r2SCAN+U predicts that Li5Ni3Sn2O10 [P-1, triclinic] has a Curie Weiss temperature of 170 K. r2SCAN+U+rVV10 gives RbVBrCl4 [C2/m, monoclinic] a Curie Weiss temperature of 2.4 K. r2SCAN+U predicts that Li5V(PO4)2F2 [P21/c, monoclinic] has a Curie Weiss temperature of -1.2 K. r2SCAN+U gives Cu2O(SeO4) [C2/m, monoclinic] a Curie Weiss temperature of -45 K.